Task: estimate the r2SCAN+rVV10 result for Cs4IBr3 [Cmmm].
Answer: average QTAIM charge of Cs 0.83 e, average QTAIM charge of I -0.80 e and average QTAIM charge of Br -0.84 e